Computed values

cubic Er6Mg23 in #225 / DFT-r2SCAN (remark: 4f moments left out) / magnetic moment per formula unit: 0.00 μB
ZrBe2 in Fd-3m / DFT-PBE / magnetic moment per formula unit: 0.00 μB
YSbSe4 in P21/c / r2SCAN+rVV10 / magnetic moment per formula unit: 0.00 μB
HfMoSi2 in Pbam / DFT-r2SCAN / magnetic moment per formula unit: 0.00 μB
Sr3AlAs3 in Cmce / DFT-r2SCAN / magnetic moment per formula unit: 0.00 μB
SmRhGe3 in I4mm / DFT-r2SCAN (remark: 4f moments left out) / magnetic moment per formula unit: 0.00 μB
tetragonal TiVO4 in #119 / DFT-PBEsol / magnetic moment per formula unit: 0.94 μB
monoclinic Ga(OH)F2 in #15 / DFT-r2SCAN / magnetic moment per formula unit: 0.00 μB
triclinic Zn8Ge6IrSbO24 in #2 / r2SCANh / magnetic moment per formula unit: 0.00 μB
monoclinic SrMnTaO5 in #15 / PBE+U / magnetic moment per formula unit: 0.00 μB
tetragonal Ta5Sb4 in #87 / DFT-r2SCAN / magnetic moment per formula unit: 0.00 μB
trigonal CuZn5O6 in #156 / DFT-PBE (remark: doubtful; another spin order may be lower) / magnetic moment per formula unit: 0.55 μB